First-principles data

Ca₅SrS₆ (space group C2/m, no. 12) (at a temperature of 300 K) was studied in r2SCAN, where its cubic anharmonic force as a percentage of the harmonic force at classical thermal displacements equals 17 and its four-phonon scattering as a percentage of all scattering of heat-carrying phonons equals 11. Within r2SCAN+U, SrCo6O11 (space group P63/mmc) is found to have a mean coefficient of linear thermal expansion at 100 K of 2.9 10⁻⁶/K, a mean coefficient of linear thermal expansion at 200 K of 5.8 10⁻⁶/K, a mean coefficient of linear thermal expansion at 300 K of 7.7 10⁻⁶/K, a mean coefficient of linear thermal expansion at 400 K of 8.7 10⁻⁶/K, a mean coefficient of linear thermal expansion at 500 K of 9.3 10⁻⁶/K and a mean coefficient of linear thermal expansion at 700 K of 9.9 10⁻⁶/K.